DFT results

Crystal & Symmetry & Theory & Result \\
\hline
Cu₂NiTeO₆ & No. 24 & r²SCAN+U & magnitude of the spin contribution to the copper magnetic moment in the presence of SOC 0.67 Bohr magnetons; magnitude of the spin contribution to the nickel magnetic moment in the presence of SOC 1.68 Bohr magnetons; net μ_spin (SOC) 1.00 μB per formula unit \\
LiIrCl₆ & No. 5 & r²SCAN+rVV10 & magnitude of the spin contribution to the iridium magnetic moment in the presence of SOC 0.64 Bohr magnetons \\
Ra₂VBr₆ & No. 14 & r²SCAN+U+rVV10 & magnitude of the spin contribution to the vanadium magnetic moment in the presence of SOC 2.57 Bohr magnetons \\
CoPt₃ & No. 166 & r²SCAN & magnitude of the spin contribution to the cobalt magnetic moment in the presence of SOC 2.19 Bohr magnetons; net μ_spin (SOC) 2.87 μB per formula unit \\
Ta₅Mo₄Ni & No. 123 & r²SCAN & magnitude of the spin contribution to the nickel magnetic moment in the presence of SOC 0.50 Bohr magnetons \\
Eu₂BiFeO₇ & No. 74 & r²SCAN+U & magnitude of the spin contribution to the europium magnetic moment in the presence of SOC 6.01 Bohr magnetons; magnitude of the spin contribution to the iron magnetic moment in the presence of SOC 3.94 Bohr magnetons; net μ_spin (SOC) 16.95 μB per formula unit \\
ZnRhSnS₄ & No. 74 & r²SCAN & magnitude of the spin contribution to the rhodium magnetic moment in the presence of SOC 0.35 Bohr magnetons \\
BaYb6Si7O24 & P21/m & r²SCAN & magnitude of the spin contribution to the ytterbium magnetic moment in the presence of SOC 0.87 Bohr magnetons; net μ_spin (SOC) 1.83 μB per formula unit \\
TlAg₂CoF₈ & No. 10 & r²SCAN+U & magnitude of the spin contribution to the cobalt magnetic moment in the presence of SOC 3.02 Bohr magnetons \\
FeCo₂PtN & No. 123 & r²SCAN & magnitude of the spin contribution to the iron magnetic moment in the presence of SOC 2.80 Bohr magnetons; magnitude of the spin contribution to the cobalt magnetic moment in the presence of SOC 1.60 Bohr magnetons; magnitude of the spin contribution to the platinum magnetic moment in the presence of SOC 0.38 Bohr magnetons; net μ_spin (SOC) 6.56 μB per formula unit \\
TiV₂Sn & No. 40 & r²SCAN & magnitude of the spin contribution to the titanium magnetic moment in the presence of SOC 0.18 Bohr magnetons \\
Rb2BaNp2O7 & I4/mmm & r²SCAN & magnitude of the spin contribution to the neptunium magnetic moment in the presence of SOC 1.60 Bohr magnetons \\
TlPb₂MnCl₈ & No. 10 & r²SCAN+U+rVV10 & magnitude of the spin contribution to the thallium magnetic moment in the presence of SOC 0.25 Bohr magnetons; magnitude of the spin contribution to the manganese magnetic moment in the presence of SOC 4.48 Bohr magnetons \\
Y₅Ge₂Bi & No. 140 & r²SCAN & magnitude of the spin contribution to the yttrium magnetic moment in the presence of SOC 0.16 Bohr magnetons; net μ_spin (SOC) 1.97 μB per formula unit \\
Li₄BiCuO₆ & No. 5 & r²SCAN & magnitude of the spin contribution to the copper magnetic moment in the presence of SOC 1.00 Bohr magnetons; magnitude of the spin contribution to the oxygen magnetic moment in the presence of SOC 0.15 Bohr magnetons \\
InVI₂F & No. 123 & r²SCAN+U+rVV10 & magnitude of the spin contribution to the vanadium magnetic moment in the presence of SOC 2.19 Bohr magnetons \\
KInPu2Cl8 & P2/m & r²SCAN+U & magnitude of the spin contribution to the plutonium magnetic moment in the presence of SOC 4.53 Bohr magnetons \\
YUO₄ & No. 166 & r²SCAN+U & magnitude of the spin contribution to the uranium magnetic moment in the presence of SOC 0.78 Bohr magnetons \\
MnIrGe₂ & No. 4 & r²SCAN & magnitude of the spin contribution to the manganese magnetic moment in the presence of SOC 3.06 Bohr magnetons \\
Ra₂MnMoO₆ & No. 225 & r²SCAN+U & magnitude of the spin contribution to the manganese magnetic moment in the presence of SOC 4.27 Bohr magnetons \\